DFT results

With LAK, we obtain for Al₆Ga₂Mn in P6̄2m, hexagonal (remark: doubtful: it includes the strain energy of another functional's geometry) a formation energy from the elements of 0.1 eV atom⁻¹.
Calculations on Pt₂IrZr in P4/mmm, tetragonal with r²SCAN yield an ε_2^inter(3 eV) of 31 and an ε_2^inter(5 eV) of 11.
Calculations on WVB₃ in Cmcm, orthorhombic with r²SCAN yield a V 3d contribution to N(E_F) in states per eV per V atom of 1.07, a W 5d contribution to N(E_F) in states per eV per W atom of 0.51 and a B 2p contribution to N(E_F) in states per eV per B atom of 0.064.
Calculations on K2NiF4-type Ca₂SiO₄ (+1% equibiaxial strain in (100)) with r2SCAN+D4 yield a lowest ω_opt(Γ) (< 0 if imaginary) of 199.0 cm^-1, an average electronic part of the relative permittivity of 3.498 and an orientationally averaged refractive index in the long-wavelength limit of 1.870. In experiments on unstrained Ca2SiO4 (larnite), the refractive index is 1.715 (at 589 nm, single tabulated value).
With r²SCAN, we obtain for Mg₄Y₂Ca₃ in P3̄m1, trigonal a hyperbolic spectral bandwidth Δ(ħω) of 0.00 eV and an average imaginary part of the interband relative permittivity (800–2500 nm) of 32.
With r2SCAN + spin-orbit coupling, we obtain for electrons in Cs2SrV4O12 in P4/mmm a thermopower at 300 K for a doping level of 1e+18 cm⁻³ of -608 uV/K, a thermopower at 300 K for a doping level of 1e+19 cm⁻³ of -411 uV/K, a thermopower at 300 K for a doping level of 1e+20 cm⁻³ of -225 uV/K and a thermopower at 300 K for a doping level of 1e+21 cm⁻³ of -91 uV/K.
With r2SCAN + spin-orbit coupling, we obtain for holes in Bi₂Ge₃O₉ in P6₃/m, hexagonal a thermopower at 900 K for a doping level of 1e+18 cm⁻³ of 702 uV/K, a thermopower at 900 K for a doping level of 1e+19 cm⁻³ of 504 uV/K, a thermopower at 900 K for a doping level of 1e+20 cm⁻³ of 308 uV/K and a thermopower at 900 K for a doping level of 1e+21 cm⁻³ of 127 uV/K.
Calculations on IrF₄ in Fdd2, orthorhombic with GW (G₀W₀@r2SCAN+U) yield a calculated E_g of 3.6 eV.
Calculations on Al₂Pt₅Y in I4/mmm, tetragonal with r²SCAN yield a total e–ph coupling constant of 0.16, a Σλ_ν/λ for the three lowest phonon branches (ν = 1–3) of 28 %, a SC transition temperature (Tc) of 0.00 K, an anisotropic superconducting transition temperature of 0.00 K, a phonon-enhanced Sommerfeld coefficient of 4.3 mJ/(K² mol of formula units) and a spin-summed Fermi-level DOS of 0.20 per eV per atom.
With r²SCAN, we obtain for Al₅Ag₅LaBa in Pmmm, orthorhombic a CIE 1976 lightness of 81, an a* (CIELAB colour) of 0.00, a CIE 1976 b* coordinate of 3 and a C* value in CIELAB color space of 3.
With GGA-PBEsol, we obtain for Al₃Ga₃InAs₇ in R3m, rhombohedral (-1.5% equibiaxial strain in (0001)) a volume per atom of 23 A^3/atom.
With r2SCAN+rVV10, we obtain for glassy TiO₂-HfO₂-ZrO₂ (molar ratio 39:37:24) (remark: a learned potential made the glass) a mass density of 6.375 g cm⁻³, a Young's modulus E of 132 GPa, a ⟨CN_cation⟩ of 6.14, a bond length (mean) of 2.055 Å and a formation energy relative to the pure elements of -3.54 eV atom⁻¹.